Ba2Si2Te5 in Pna2_1; r2SCAN+rVV10; enthalpy of formation -1.0 eV per atom
CaCoPtO6 in P312; DFT-HSE06 (remark: doubtful: the run may have ended in a false, metastable or unconverged electronic or spin state); lowest optical phonon frequency at Γ (imaginary shown as negative) -1502 cm-1
CaCoC in P4/nmm; PBEsol+DMFT; maximum PM-phase persistent d-shell moment 0.048 Bohr magnetons; largest equal-time local magnetic moment of any d shell 1.423 Bohr magnetons; quasiparticle mass enhancement 1/Z 1.102
Ti2SSeTe2 in Imm2; PBEsol+DMFT; theoretical energy gap 0.2 eV
HfNb2Si6 in C222; DFT-r2SCAN; room-temperature resistivity 16 μΩ cm
KNa2CeBr6 in R3; r2SCAN+U; saturation magnetisation μ_0M_s 0.034 T
BaYAuTe2Se in Cmcm, hole carriers; r2SCAN + SOC (remark: The undoped crystal's own electrons and holes change the coefficient by 10 μV/K or more up to 10¹⁸ per cm³ at 900 K, and the second set's often at heavier doping and lower temperature too. Those values hang on the gap, and on giving electrons and holes the same relaxation time. r2SCAN usually makes a gap too narrow. HSE06 gives these bands a gap of 1.18 eV); peak relaxation-time-normalized power factor at room temperature 2.7 ×10¹⁰ W/(m K² s); peak relaxation-time-normalized power factor at 600 K 9.2 ×10¹⁰ W/(m K² s); peak relaxation-time-normalized power factor at 900 K 18 ×10¹⁰ W/(m K² s)
Pb(001) on Si-terminated W5Si3(110) (W5Si3 type); r2SCAN+rVV10; W_sep 1.14 J m-2; adhesion energy Wad (capped at twice the metal's surface energy) 0.93 J m-2; Young contact angle θY 0 °; interfacial distance 2.08 angstrom
Ag5Zn4Ga2 in C2/m; DFT-r2SCAN; width of the photon-energy range with hyperbolic dispersion 0.00 eV; mean imaginary dielectric constant ε₂ due to interband transitions at wavelengths of 800 to 2500 nm 56
yttrium aluminium monoclinic (Y4Al2O9); DFT-r2SCAN; C11 230 GPa; C12 74.0 GPa; C13 83.6 GPa; C22 227 GPa; C23 89.1 GPa; C33 217 GPa
CrW5B8 in C2; DFT-PBEsol; mean density of states in a window of roughly ±0.4 eV centred on EF 0.421 states/eV per atom; spin polarisation of the electronic states near the Fermi level 1.37 %; largest atomic spin magnetic moment 0.308 Bohr magnetons; Cr3B4–W3B4 mixing energy (Immm endmembers as reference) 0.658 meV/atom
HfS3 on HfSeS; r2SCAN+rVV10 with HSE06 band edges; ΔEc (HfS3 relative to HfSeS) 0.0872 eV